DFT results

Sn2 Th1 (space group No. 63) / r2SCAN+rVV10 / cell volume V (Z = 4): 338.3 Å³
Sn3SiGe4 (space group P-43m) / GFN1-xTB (tight binding) / cell volume V: 213.3 Å³ / number of atoms in the cell: 8